Computed values

compound & space group & system & functional & remark & defect formation energy [eV] \\
\hline
In8P4As3Sb & P3m1 & neutral In-on-P antisite (site 4 of 4), 48-atom cell, from the pure elements & DFT-PBEsol & doubtful & 1.91 \\
NaAuO2 & P21/m & neutral Au vacancy, 32-atom cell, from the pure elements & SCAN & doubtful: it includes the strain energy of another functional's geometry & 3.70 \\
Al₃Ir₂ & P-3m1 & V_Al× (6-fold site), supercell of 45 atoms, under aluminum-rich conditions & PET-OMat-S (machine-learned potential) & - & 2.85 \\
Rb2HfClBr5 & I4mm & neutral Rb vacancy, 36-atom cell, from the pure elements & DFT-PBEsol & doubtful: the cell's symmetry or starting geometry may have kept it from a lower structure & 4.64 \\